First-principles data

[r2SCAN] Li₂₄FeNb₇O₃₂ (space group R3m, no. 160): unit cell volume (hexagonal axes, Z = 3) = 1751 Å³, volume per atom = 9.120 Å³
[r2SCAN+U] KCrF₃ (space group P3₁21, no. 152): unit cell volume (Z = 3) = 219.0 Å³, volume per atom = 14.60 Å³